With perturbation theory (r2SCAN), we obtain for ScBiO4 (P2/c) an electronic contribution to the dielectric constant as entered in AMSET of 5.4.
Calculations on CdBeSi2As4 (I-4) with perturbation theory (r2SCAN) yield an electronic contribution to the dielectric constant as entered in AMSET of 10.7.
With perturbation theory (r2SCAN), we obtain for BaGe2As2 (P4_2mc) (temperature: 900, bands: hse06, carriers: holes, doping: 19) an electronic contribution to the dielectric constant as entered in AMSET of 12.4.
With perturbation theory (r2SCAN), we obtain for GaNaTe3 (Pnma) (temperature: 600, bands: hse06, carriers: electrons, doping: 19) an electronic contribution to the dielectric constant as entered in AMSET of 7.0.